First-principles data

According to r²SCAN+rVV10, C10H9ClCuN2O5 in C2/m has a distance to the convex hull of 511 meV per atom, a cohesive energy of 4.68 eV per atom and a crystal density of 2.01 g/cm^3.
According to r²SCAN+U+rVV10, BaCrSn2F8 in P-1 has a distance to the convex hull of 74 meV per atom, a crystal density of 5.24 g/cm^3 and a formation energy with SOC of -2.946 eV per atom.
At the r²SCAN+U level, lukechangite-(Ce) (Na3Ce2C4O12F) shows a distance to the convex hull of 3 meV per atom and a crystal density of 4.00 g/cm^3.
According to DFT-r2SCAN, SnMnBiO6 in P42nm has a distance to the convex hull of 126 meV per atom, a cohesive energy of 4.43 eV per atom, a crystal density of 7.37 g/cm^3 and a formation energy with SOC of -1.501 eV per atom.
At the DFT-r2SCAN level, Ga2YBa3O8 in C2/m shows a distance to the convex hull of 66 meV per atom, a cohesive energy of 5.49 eV per atom and a crystal density of 5.57 g/cm^3.
At the r²SCAN+rVV10 level, RhSeCl in P3m1 shows a distance to the convex hull of 0.0 meV per atom, a cohesive energy of 4.04 eV per atom and a crystal density of 5.82 g/cm^3.
At the DFT-r2SCAN level, SnInAuS3 in Cmcm shows a distance to the convex hull of 23 meV per atom, a cohesive energy of 3.49 eV per atom, a crystal density of 6.29 g/cm^3 and a formation energy with SOC of -0.493 eV per atom.
At the r²SCAN+rVV10 level, Tl2BiPuSe4 in P2/m shows a distance to the convex hull of 0.0 meV per atom, a cohesive energy of 3.67 eV per atom, a crystal density of 8.22 g/cm^3 and a formation energy with SOC of -0.867 eV per atom.
According to DFT-r2SCAN, Cd(HF2)2 in Fddd has a distance to the convex hull of 0.0 meV per atom, a cohesive energy of 3.35 eV per atom and a crystal density of 4.42 g/cm^3.
At the r²SCAN+rVV10 level, PaGa2NaBr8 in P2/m shows a distance to the convex hull of 111 meV per atom, a cohesive energy of 3.38 eV per atom, a crystal density of 4.22 g/cm^3 and a formation energy with SOC of -1.227 eV per atom.
At the r²SCAN+U level, TiCr2Sr3O9 in C2 shows a distance to the convex hull of 17 meV per atom and a crystal density of 5.42 g/cm^3.
At the r²SCAN+U level, Ra2YCu2CoO7 in Pmmm (remark: Two compounds that might be among its lowest competing phases, Ra14Y7Cu20O42 (structure by analogy, space group P1, with 83 atoms in its primitive cell) and Ra8Co7O21 (structure by analogy, space group Fdd2, with 72 atoms in its primitive cell), went uncalculated, so the energy above the hull may be too low) shows a distance to the convex hull of 38 meV per atom.